DFT results

Crystal & Space group & Functional & Result \\
\hline
GaYO$_3$ & R$\bar{3}$c & GGA-PBE & cell volume V (hexagonal axes) 340.9 Å³; number of formula units Z 6 \\
Ti$_2$BiNaO$_6$ & Imm2 & MACE-MPA-0 (machine-learned potential) & cell volume V 236.8 Å³; number of atoms in the cell 20 \\
Hf$_2$N$_2$Se & P$\bar{3}$m1 & GGA-PBEsol & unit cell volume (Z = 1) 73.73 Å³ \\
Cd$_{12}$GdLa$_3$ & P$\bar{6}$m2 & GGA-PBEsol & volume of the conventional unit cell 390.2 Å³; number of atoms in the cell 16; volume per atom 24.39 Å³ \\
Cu3Au-type Cu$_3$Pt & - & GGA-PBE & unit cell volume (Z = 1) 52.14 Å³ \\
monoclinic NbLaO$_4$ & - & r2SCAN+rVV10 & cell volume V 330.7 Å³; number of atoms in the cell 24 \\
orthorhombic Au$_{2}$ZnSn & Pmmn, No. 59 & r2SCAN meta-GGA & volume of the unit cell (8 atoms) 161.1 Å³ \\
Sr2HfTaO6 & C2/m & MACE-MPA-0 (machine-learned potential) & unit-cell volume (20 atoms) 273.0 Å³; volume per atom 13.65 Å³ \\